Calculated properties

Compound  Space group  Functional  Result
Te3Br  P-1, No. 2  r²SCAN+rVV10  unit cell volume 294.8 Å³; number of formula units Z 2
SnGe3O7  C2, No. 5  MACE-MPA-0+D3(BJ) (machine-learned potential)  unit cell volume (22 atoms) 271.8 Å³
CoNi2BeSi2  P-3m1, No. 164  r2SCAN  unit cell volume 60.42 Å³; number of formula units Z 1
Hf3Ni2Ge4  C2/m, No. 12  HSE06  unit cell volume (Z = 2) 289.2 Å³
ZrTi3Ag4  P4mm, No. 99  PET-MAD-S 1.6 (machine-learned potential)  unit cell volume 142.2 Å³; number of atoms in the cell 8
Sr2Sn4Te5S  C2/m, No. 12  HSE06  unit cell volume 783.8 Å³; number of atoms in the cell 24
AlH8PO8  I-4c2, No. 120  r²SCAN+rVV10  unit cell volume (Z = 4) 677.5 Å³
InSb3STe5  Cm, No. 8  HSE06+D3  unit cell volume 617.7 Å³; number of formula units Z 2
Rb3OsS4  I4/mmm  PBEsol  unit cell volume 451.0 Å³; number of formula units Z 2
W5S6Se4  Cm, No. 8  r²SCAN+D3(BJ)  unit cell volume 570.5 Å³; number of atoms in the cell 30
LaFeO3  Pnma  PBEsol  unit cell volume 223.7 Å³; number of formula units Z 4
Ge3Si  P3m1  PBE+D3(BJ)  unit cell volume 88.70 Å³; number of formula units Z 1
ZrTi3Si4  Cm  PET-MAD-S 1.6 (machine-learned potential)  unit cell volume 249.7 Å³; number of atoms in the cell 16
NbSn4S6Se4  P3m1, No. 156  r²SCAN+D3(BJ)-ATM+SOC  unit cell volume 355.9 Å³; number of formula units Z 1; volume per atom 23.73 Å³
La3Al2Sn2  Immm, No. 71  r2SCAN  unit cell volume 411.4 Å³; number of atoms in the cell 14; volume per atom 29.38 Å³
TiRu7  Fm-3m  r2SCAN  unit cell volume (32 atoms) 439.9 Å³